Calculated properties

Hf1 S3 Se3 Zr2 (space group P1)
functional: rev-vdW-DF2
unit cell volume: 213.7 Å³
number of atoms in the cell: 9

Al3 In1 N6 Sc2 (space group P-3m1)
functional: SCAN0
unit cell volume (12 atoms): 118.3 Å³

Al1 Nb6 Ta1 (space group Cmmm)
functional: PBEsol
unit cell volume (Z = 2): 276.6 Å³

BaSr2Sc6Zr6Sb6S3 (space group Immm)
functional: PBEsol
unit cell volume: 1130 Å³
number of formula units Z: 2